Simulation summary

At the r²SCAN+U level, hexagonal FeO3Ra (P6_3mc, #186) shows a unit cell volume of 275.4 Å³ and a number of atoms in the cell of 20.
According to DFT (r2SCAN), trigonal FrO3RbSe (P-3m1, #164) has a conventional cell volume (12 atoms) of 280.2 Å³.
At the HSE06+D3 level, ZrTiSnSe6 (P3m1) shows a unit-cell volume of 224.9 Å³ and a number of atoms in the cell of 9.
According to DFT (r2SCAN), monoclinic GeO14Si3Y4 (P2_1, #4) has a unit-cell volume of 545.6 Å³, a number of formula units Z of 2 and a volume per atom of 12.40 Å³.
At the DFT (r2SCAN) level, rock-salt europium(II) telluride (Fm-3m, #225) shows a volume of the unit cell (Z = 4) of 282.5 Å³.
At the PET-MAD-S 1.6 (machine-learned potential) level, MgRhPdZn (F-43m) shows a volume of the unit cell of 227.1 Å³, a number of atoms in the cell of 16 and a volume per atom of 14.20 Å³.
At the MACE-MPA-0 (machine-learned potential) level, hexagonal NbRu3 (P6_3/mmc, #194) shows a unit-cell volume of 119.9 Å³ and a number of atoms in the cell of 8.
At the SevenNet-l3i5 (machine-learned potential) level, orthorhombic AsGePZn (I2_12_12_1, #24) shows a cell volume V (Z = 4) of 350.7 Å³.
At the DFT (PBE) level, rhombohedral Co4Fe2SbSi (R-3m, #166) shows a unit-cell volume (hexagonal axes) of 293.8 Å³ and a number of formula units Z of 3.
According to PET-MAD-S 1.6 (machine-learned potential), beta-germanium(IV) nitride has a unit cell volume (Z = 2) of 172.3 Å³.
At the SevenNet-l3i5 (machine-learned potential) level, rhombohedral F6NiW (R-3, #148) shows a cell volume (hexagonal axes) of 325.6 Å³, a number of formula units Z of 3 and a volume per atom of 13.57 Å³.
According to DFT (PBEsol), VPt5 (P4/mmm) has a unit cell volume of 87.70 Å³, a number of formula units Z of 1 and a volume per atom of 14.62 Å³.